Simulation summary

K₂(ClF₄)(HF₂) (P4/mbm) was studied in HSE06, where its high-frequency relative permittivity equals 2.00, its lowest optical phonon frequency at Γ equals 61 cm-1 and its highest Γ-point phonon frequency including LO–TO splitting equals 1465 cm-1. Within PBEsol, Sb4AlP2As3 (I-4m2) (on the lattice of In4AlP2As3) is found to have a calculated energy gap of 0.00 eV.